DFT results

monoclinic Ca₈MgPd₂ in #12 by r²SCAN (remark: elastically unstable) → density 2.57 g/cm³
hexagonal Y₆MnGa₂ in #189 by r²SCAN → density 4.99 g/cm³